Calculated properties

When ZrNbTe4 in C2/m is calculated with r2SCAN meta-GGA (remark: the magnetic order is undecided), the total magnetization per formula unit is 0.00 μB.